When stannite CuZn2InS4 (space group #121) is calculated with derived from AMSET without the carriers' screening of phonons (r2SCAN's bands fitted to HSE06's, with spin-orbit coupling), and from the phonons' Boltzmann equation (r2SCAN), the ZT_max (n-type, T = 600 K, κ_ph scaled from 300 K) is 0.044.